optB88-vdW run on C9H11ClN2O (P-1), at 2 GPa (remark: doubtful) finished: effective mass of electrons = 5.06 m₀
HSE06 hybrid DFT run on MgGa2SnN4 (I-42m, No. 121) finished: calculated band gap = 2.40 eV
r2SCAN meta-GGA run on PbGa2Te4 (Cccm, No. 66) (remark: doubtful) finished: directionally averaged hole effective mass (harmonic mean) = 0.452 m₀
r2SCAN+U run on MgFeInO4 (Imma), at 300 K finished: median phonon MFP for thermal transport = 150 nm, median group velocity of heat-carrying phonons = 3.6 km/s, median lifetime of heat-carrying phonons = 37 ps
r2SCAN meta-GGA run on Y3Ge2Se (Immm, No. 71) finished: CIELAB lightness = 64, a* coordinate in CIELAB color space = 3, b* value = 3, chroma C* = 4
r2SCAN + spin-orbit coupling run on NiPt5Al2 (Pbam, No. 55) finished: MAE/V = 2.20 MJ/m³, MAE = 1.6 meV per magnetic atom, net spin magnetization = 0.14 T
r2SCAN meta-GGA run on URe2 (Cmcm, No. 63), +2% biaxial strain in the (001) plane finished: electronic DOS in a window of about ±0.4 eV centered on the Fermi energy = 1.526 states/eV per atom, total energy per atom referenced to zero strain = 13.04 meV atom⁻¹, ⟨σ∥⟩ (tension positive) = 5.589 GPa
r2SCAN+rVV10 run on R-3c Al6Ge5(10-11) on Cmc21 Bi2SiO5(100) finished: work of separation per unit area = 2.04 J/m^2, shortest distance across the interface = 1.75 angstrom, interface dipole = 0.624 eV
r2SCAN meta-GGA run on BaPt3P2 (C2/m, No. 12) finished: Ba-site Vzz = -2.40 ×10²¹ V/m², EFG asymmetry parameter η at the Ba site = 0.42, magnitude of CQ(Ba) = 13.7 MHz, max. NQR freq. (Ba) = 7.03 MHz, P-site Vzz = 5.62 ×10²¹ V/m², EFG asymmetry parameter η at the P site = 0.85
HSE06 hybrid DFT run on Fr2TlScCl6 (Fm-3m, No. 225) finished: calculated minimum vertical gap between the valence and conduction bands = 4.56 eV, calculated band-gap energy (incl. SOC) = 4.44 eV, calculated minimum direct band gap with spin-orbit coupling = 4.44 eV
r2SCAN meta-GGA run on Pd8GaBi2 (C2/m, No. 12) finished: atomic volume = 16.9 Å^3/atom
r2SCAN meta-GGA run on Pt3Cu3Al2 (Pmmm) finished: Cu–Cu nearest-neighbor distance = 2.59 angstrom, nearest-neighbour Pt–Al distance = 2.61 angstrom, nearest-neighbour Pt–Cu distance = 2.61 angstrom
HSE06 + spin-orbit coupling run on BaZnSiO4 (P63, No. 173), conduction-band electrons finished: maximum PF/τ at 300 K = 2.8 ×10¹⁰ W/(m K² s), maximum PF/τ at 600 K = 8.8 ×10¹⁰ W/(m K² s), maximum PF/τ at 900 K = 16 ×10¹⁰ W/(m K² s)
r2SCAN meta-GGA run on shandite-type Ni3In2Se2, at 16 GPa (remark: without LO-TO splitting) finished: highest phonon wavenumber at q = 0 (without LO–TO splitting) = 386 cm^-1
r2SCAN+rVV10 run on Cu3TaS4(100) [P-43m] with a BaTiO3(100) [Amm2] overlayer finished: shortest distance across the interface = 1.86 angstrom
r2SCAN meta-GGA run on YZr2Ni (P4mm) finished: unscreened free-electron (Drude) plasma energy = 3.51 eV, unscreened plasma energy (minimum over polarisation directions) = 2.86 eV, lowest plasmon energy = 13.78 eV, LSPR quality factor −ε′/ε″ (λ = 633 nm) = 0.25, solar energy absorption of an opaque layer = 38 %, visible light transmittance of a 10 nm film = 24 %